Calculated properties

| Compound | Space group | Method | Result |
|---|---|---|---|
| SrBi2ScO6 | R3 | r²SCAN | elastic stiffness C11 173 GPa; elastic stiffness C12 123 GPa; elastic stiffness C13 82.0 GPa; elastic stiffness C33 121 GPa; elastic stiffness C44 39.2 GPa; elastic stiffness C14 -9.3 GPa |
| Be2Zn3Se5 | R3m, rhombohedral | sX-LDA | calculated direct band gap 2.813 eV |